DFT results

compound; space group; system; functional; remark; valence band maximum below the vacuum level [eV]
ordered PbS0.2Se0.4Te0.4(0 1 0) slab; C2/m, monoclinic; 4.4 Å thick layer; WC; -; 4.64
BaZn(CN2)2; Pbca; (001) surface, ending in N over C, from the bulk band edges; r2SCAN; -; 6.21
ordered Mg0.5Cd0.5S0.5Se0.5(0 1 0) slab; Pm, monoclinic; 14.6 Å thick layer; mBEEF; -; 6.50
Na6MnTe4(10-10) slab; P6_3mc, hexagonal; top layer Na, then 2 Na, from the bulk band edges; r²SCAN+rVV10; -; 3.79
Cu2CdSnTe4(1 1 0) slab; I-42m, tetragonal; top layer Cu2Te2, then CdSnTe2, from the bulk band edges; r²SCAN+rVV10; -; 5.22
CsSnFBr2; P21/m; (010) surface, 8.7 Å film; HISS+SOC; doubtful: the cells may differ in a second way, such as a distortion that only some of them made, so their differences needn't come from the stated change; 6.42
Ge3N4; -; (0001)-oriented slab, thickness: approx. 8 Å; LDA; -; 6.28
Si2SeS3; Cm; (20-1) surface, ending in S over Se, from the bulk band edges; HSE06; -; 6.60
ordered Cd0.5Zn0.5SnN2(0 1 0) slab; Pmn2_1, orthorhombic; -; r²SCAN+rVV10; -; 5.22
β-SnB4O7(1 0 0) slab; -; top layer SnO, then B, from the bulk band edges; r2SCAN; -; 5.25
BaAg4Te3(1 0 0) slab; P4/mmm, tetragonal; top layer half a layer of Ag2Te2, then BaAg2Te, from the bulk band edges; r²SCAN+rVV10; -; 5.03
Tl2O(0001) slab; R-3m, rhombohedral; -; r²SCAN+rVV10; -; 5.04
Mg3Te2Se(0 1 0) slab; Cc, monoclinic; top layer Mg, then MgTeSe, from the bulk band edges; HSE06; -; 6.28
Y3VO7(0 1 1) slab; C222_1, orthorhombic; top layer O, then O, O and 3 O, from the bulk band edges; r2SCAN; -; 6.41
Cu2GeS3(0 1 0) slab; Fdd2, orthorhombic; 11.2 Å thick layer; r2SCAN; -; 5.17
Sn5O6(1 0 0) slab; P2_1/c, monoclinic; top layer Sn, then O, O, Sn and O, from the bulk band edges; r²SCAN+rVV10; -; 5.00
Hg2(H4TeO6)(H6TeO6)·2H2O; P-1; (10-1) surface, ending in half a plane of H over H, HO, O, HO2 (out of HO3), Hg and Te, from the bulk band edges; HSE06; -; 7.06
CaRuO4(0 0 1) slab; Pbcn, orthorhombic; top layer O, then O, from the bulk band edges; r2SCAN; -; 6.33
BaAu2S2(0 0 1) slab; I4_1/amd, tetragonal; top layer half a layer of BaS2, then 2 Au, from the bulk band edges; r²SCAN+rVV10; -; 4.79
Fe2TiO5(1 0 0) slab; C2/c, monoclinic; top layer O, then Fe, O and TiO, from the bulk band edges; HSE06; -; 7.51
LiAl2F7; C2/c; (100) surface; r2SCAN; -; 7.97
La2MgMn2P2N2(1 0 5) slab; I4/mmm, tetragonal; -; r2SCAN; -; 3.60
VO3(1 0 0) slab; C2/m, monoclinic; top layer VO2, then O, from the bulk band edges; HSE06; -; 8.32
MgRhF6(0001) slab; R-3, rhombohedral; top layer 3 F, then Rh, from the bulk band edges; r2SCAN; -; 9.12
Sr4Ti3IrO12(0 0 1) slab; P4/m, tetragonal; top layer Ti2O4, then Sr2O2, from the bulk band edges; HSE06; -; 6.08
Bi2GeS4(0 1 1) slab; Pnma, orthorhombic; top layer S, then BiS, from the bulk band edges; r²SCAN+rVV10; -; 5.33
K2NaMnO4(1 1 1) slab; Fddd, orthorhombic; top layer O, then K and MnO, from the bulk band edges; r²SCAN+U; -; 4.84
Mg2SnSiAs4; I-4; (110) surface, ending in As over MgSn, from the bulk band edges; r²SCAN+rVV10; -; 5.38
NaAu(CN3S2)2·3H2O(0 1 0) slab; P-1, triclinic; top layer H, then H and O, from the bulk band edges; r²SCAN+rVV10; -; 5.50
β-Ni(OH)2(10-10) slab; -; top layer OH, then Ni, from the bulk band edges; r²SCAN+U+rVV10; -; 4.21
CuNbF6(1 1 0) slab; Fm-3m, cubic; top layer 2 F, then CuNbF2, from the bulk band edges; HSE06; -; 6.18
CsKO(0 0 1) slab; C2/m, monoclinic; 13.5 Å thick layer; HISS+SOC; -; 2.70